With r2SCAN, we obtain for Bi$_2$MgHfO$_6$ (P2$_1$/c, No. 14) a vibrational free energy at 50 K of 53 meV/atom, a vibrational free energy at 100 K of 50 meV/atom, a vibrational free energy at 200 K of 37 meV/atom, a vibrational free energy at 298 K of 16 meV/atom, a vibrational free energy at 600 K of -89 meV/atom and a vibrational free energy at 1000 K of -285 meV/atom. With r²SCAN+rVV10, we obtain for Cd$_2$ZnTe$_3$ (Cc, No. 9) a vibrational free energy at 50 K of 19 meV/atom, a vibrational free energy at 100 K of 11 meV/atom, a vibrational free energy at 200 K of -19 meV/atom, a vibrational free energy at 298 K of -61 meV/atom, a vibrational free energy at 600 K of -232 meV/atom and a vibrational free energy at 1000 K of -520 meV/atom.